With r2SCAN+rVV10, we obtain for two-layer Nb₃TeI₇ (remark: this method failed a lab check: normal stiffness) a layer-breathing force constant per unit area (K_z) of 45.3 GPa/nm.